Computed values

Task: estimate the r2SCAN meta-GGA result for Sr2UVS6 (P-1, No. 2).
Answer: N_v at 300 K 3.5e+19 per cm³, separation of the two highest valence bands in the VBM spin channel 0.22 eV and energy distance to the opposite-spin VBM 0.61 eV

Q: What does r2SCANh give for corundum-type Mg4Ta2O9 (P-3c1)?
A: The computed bandgap energy is 5.8 eV.

Task: estimate the r2SCAN+rVV10 result for C6H14ClNO3Zn (P-1).
Answer: ΔE(VB1–VB2) 0.04 eV

Task: estimate the HSE06 hybrid DFT result for a (010)-oriented surface of GeS2 (germanium disulphide) (Fdd2, No. 43) (9.4 Å thick).
Answer: surface ionisation energy 7.0 eV